| Formula | Space group | Method | Result |
|---|---|---|---|
| Be4SeS3 | Amm2 | DFT-PBEsol | volume of the conventional unit cell 248.2 Å³; number of formula units Z 2 |
| Pb2Au | I4/mcm | PET-MAD-S 1.6 (machine-learned potential) | unit cell volume (Z = 4) 317.5 Å³ |
| C2Ge2PbSi3 | Fmm2 | DFT-PBEsol | unit cell volume 545.4 Å³; number of formula units Z 4 |
| InGa2 | Imma | DFT-r2SCAN | volume of the unit cell 253.6 Å³; number of atoms in the cell 12 |
| Zr4HfTaMo2C8 | C2/m | DFT-PBEsol | unit cell volume 373.4 Å³; number of atoms in the cell 32 |
| C3NbTaTi | I4mm | DFT-PBE | conventional cell volume (12 atoms) 131.0 Å³ |
| Zn2TeS | P3 | r2SCAN+rVV10 | unit-cell volume 1806 Å³; number of formula units Z 19 |
| MoReS3Te | P3m1 | r2SCAN+D3(BJ) | cell volume V (6 atoms) 114.8 Å³ |
| Hf2Ru | P-3m1 | optB88-vdW | unit cell volume (6 atoms) 109.9 Å³; volume per atom 18.32 Å³ |
| Tl3AsS4 | Pnma | DFT-r2SCAN | cell volume V 913.3 Å³; number of atoms in the cell 32 |
| Ga4AlN2As3 | R3m | DFT-PBEsol | cell volume (hexagonal axes) 529.4 Å³; number of formula units Z 3; volume per atom 17.65 Å³ |
| K2ScSe4Y | P2/m | DFT-HSE06 | cell volume 221.2 Å³; number of atoms in the cell 8 |